KCuScTe3 (space group No. 63) by r²SCAN -> bulk modulus B 24 GPa
AgCuGa2Se4 (space group No. 82) by r²SCAN -> calculated VBM–CBM gap 0.58 eV